Computed values

| Compound | Space group | Case | Method | Result | expt. |
|---|---|---|---|---|---|
| ScTiPd | P-62m | - | PBEsol+DMFT | electronic heat capacity coefficient γ 6.357 mJ/(mol K²) | - |
| Ca3Pd6In2 | Im-3m | - | r²SCAN | energy above hull 19 meV/atom; cohesive energy 3.95 eV/atom; states at Fermi level 0.35 per eV per atom; unenhanced Sommerfeld coefficient 9.1 mJ/(mol K²); density 7.11 g/cm³ | - |
| Sr<sub>2</sub>Pd<sub>4</sub>PtSn<sub>3</sub> | P-4m2 | - | r²SCAN | energy above hull 80 meV/atom; cohesive energy 4.22 eV/atom; states at Fermi level 0.52 per eV per atom; unenhanced Sommerfeld coefficient 12.2 mJ/(mol K²); density 8.60 g/cm³; formation energy with spin-orbit coupling -0.665 eV/atom | - |
| Pt4Ni6LiAu | I4/mmm | on the lattice of Pt4Pd6LiAu | PBEsol+DMFT | electronic heat capacity coefficient γ 124.6 mJ/(mol K²) | - |
| Mn<sub>3</sub>Sb<sub>4</sub>(N<sub>2</sub>H<sub>4</sub>)<sub>2</sub>(OH)<sub>2</sub>S<sub>8</sub> | P-1 | - | r2SCAN+rVV10 | vibrational entropy (50 K) 81 J/(mol K); vibrational entropy (100 K) 223 J/(mol K); vibrational entropy (200 K) 474 J/(mol K); vibrational entropy (298 K) 660 J/(mol K); vibrational entropy (600 K) 1048 J/(mol K); vibrational entropy (1000 K) 1373 J/(mol K) | - |
| La<sub>2</sub>MgS<sub>4</sub> | Pnma | - | r2SCAN+rVV10 | vibrational entropy (50 K) 28.0 J/(mol K); vibrational entropy (100 K) 77.7 J/(mol K); vibrational entropy (200 K) 165.2 J/(mol K); vibrational entropy (298 K) 227.5 J/(mol K); vibrational entropy (600 K) 343.7 J/(mol K); vibrational entropy (1000 K) 431.9 J/(mol K) | - |
| tantalum(IV) oxide (TaO<sub>2</sub>) | Pbca | - | r²SCAN | isochoric heat capacity (50 K) 8.4 J/(mol K); isochoric heat capacity (100 K) 23.1 J/(mol K); isochoric heat capacity (200 K) 45.0 J/(mol K); isochoric heat capacity (298 K) 57.0 J/(mol K); isochoric heat capacity (600 K) 69.3 J/(mol K); isochoric heat capacity (1000 K) 72.6 J/(mol K) | - |
| NbCrSi | P-62m | - | r²SCAN | energy above hull 13 meV/atom; cohesive energy 5.33 eV/atom; states at Fermi level 0.48 per eV per atom; unenhanced Sommerfeld coefficient 3.42 mJ/(mol K²); density 6.53 g/cm³ | density 6.6 g/cm³ (Fe2P type, direct density measurement) |